[r²SCAN] ScLi4SbO6 (No. 5): mean Bader basin volume (Li) = 3.1 Å³, mean Bader basin volume (Sc) = 8.1 Å³, mean Bader basin volume (Sb) = 8.8 Å³, mean Bader basin volume (O) = 14.6 Å³
[r²SCAN+rVV10] BiCmBr6 (No. 5): mean Bader basin volume (Bi) = 21.7 Å³, mean Bader basin volume (Cm) = 20.1 Å³, mean Bader basin volume (Br) = 39.8 Å³
[r²SCAN+rVV10] C6H8N6O4 (No. 2): mean Bader basin volume (C) = 6.9 Å³, mean Bader basin volume (H) = 3.9 Å³, mean Bader basin volume (O) = 16.1 Å³, mean Bader basin volume (N) = 12.2 Å³
[r²SCAN] Fe5Ga2Al (I4/mmm): mean Bader basin volume (Fe) = 13.1 Å³, mean Bader basin volume (Ga) = 13.7 Å³, mean Bader basin volume (Al) = 7.7 Å³
[r²SCAN+rVV10] C21H18Si (P-1): mean Bader basin volume (Si) = 4.7 Å³, mean Bader basin volume (C) = 12.3 Å³, mean Bader basin volume (H) = 6.6 Å³
[r²SCAN] RbTe3O6F (R-3): mean Bader basin volume (Rb) = 25.9 Å³, mean Bader basin volume (Te) = 18.4 Å³, mean Bader basin volume (O) = 16.0 Å³, mean Bader basin volume (F) = 13.8 Å³
[r²SCAN+rVV10] gadolinium oxynitrate (GdO(NO3)) (No. 39): mean Bader basin volume (Gd) = 14.7 Å³, mean Bader basin volume (N) = 5.5 Å³, mean Bader basin volume (O) = 13.4 Å³
[r²SCAN+rVV10] C9H10N4O4 (No. 2): mean Bader basin volume (C) = 9.4 Å³, mean Bader basin volume (H) = 5.7 Å³, mean Bader basin volume (O) = 15.9 Å³, mean Bader basin volume (N) = 10.0 Å³
[r²SCAN] Hf2ON2 (No. 12): mean Bader basin volume (Hf) = 10.7 Å³, mean Bader basin volume (O) = 15.5 Å³, mean Bader basin volume (N) = 15.3 Å³
[r²SCAN+rVV10] Mn2SnTe4 (Pnma): mean Bader basin volume (Mn) = 14.4 Å³, mean Bader basin volume (Sn) = 25.4 Å³, mean Bader basin volume (Te) = 39.5 Å³
[r²SCAN] Ga2Ru2La (No. 139): mean Bader basin volume (La) = 21.0 Å³, mean Bader basin volume (Ru) = 21.4 Å³, mean Bader basin volume (Ga) = 15.7 Å³
[r²SCAN] ordered BaMg0.25Zn0.75 (No. 123): mean Bader basin volume (Ba) = 32.8 Å³, mean Bader basin volume (Mg) = 39.5 Å³, mean Bader basin volume (Zn) = 38.7 Å³
[r²SCAN] IrIn2Na2O6 (No. 12): mean Bader basin volume (Na) = 8.5 Å³, mean Bader basin volume (In) = 12.3 Å³, mean Bader basin volume (Ir) = 12.7 Å³, mean Bader basin volume (O) = 14.9 Å³
[r²SCAN] MnPt9Sb2 (P4/mmm): mean Bader basin volume (Mn) = 9.9 Å³, mean Bader basin volume (Pt) = 17.0 Å³, mean Bader basin volume (Sb) = 14.9 Å³
[r²SCAN] Ga5Ba2Ge (No. 63): mean Bader basin volume (Ba) = 26.9 Å³, mean Bader basin volume (Ga) = 23.2 Å³, mean Bader basin volume (Ge) = 30.1 Å³
[r²SCAN] AlIr4B3 (No. 47): mean Bader basin volume (Ir) = 17.1 Å³, mean Bader basin volume (Al) = 5.0 Å³, mean Bader basin volume (B) = 6.2 Å³